DFT results

Formula & Symmetry & Method & Volume of the MLFF-optimized structure without DFT optimization [Å^3/atom] & MLIP formation energy (MLIP-relaxed structure, no DFT relaxation) [eV/atom] & MLP-predicted formation energy with respect to competing phases for a structure relaxed by the MLP only, without DFT [meV atom⁻¹] & observed \\
\hline
Pb$_3$Bi$_2$O$_3$ & No. 11 & a learned potential, on a structure that the potential relaxed and DFT didn't & 24.29 & -0.786 & 63 & - \\
IrAlSi & F-43m & a learned potential, on a structure that the potential relaxed and DFT didn't & 15.72 & -0.594 & 96 & - \\
LiSr$_3$NbN$_4$ & No. 52 & a learned potential, on a structure that the potential relaxed and DFT didn't & 16.43 & -1.007 & 16 & - \\
Mn$_2$PO$_5$ & No. 15 & a learned potential, on a structure that the potential relaxed and DFT didn't & 11.33 & -2.352 & 25 & - \\
MnAs2Se4 & C2/m & a learned potential, on a structure that the potential relaxed and DFT didn't & 23.87 & -0.298 & 75 & - \\
Pt4PbP6 & R-3 & a learned potential, on a structure that the potential relaxed and DFT didn't & 16.86 & -0.604 & 54 & - \\
Cs$_2$Ta$_3$Te$_3$ & No. 187 & a learned potential, on a structure that the potential relaxed and DFT didn't & 32.77 & -0.612 & 92 & - \\
Na$_6$Si$_2$O$_7$ & No. 1 & a learned potential, on a structure that the potential relaxed and DFT didn't & 13.65 & -2.471 & 28 & Na6Si2O7 (phase not stated): formation enthalpy = -3632 kJ/mol (298 K) \\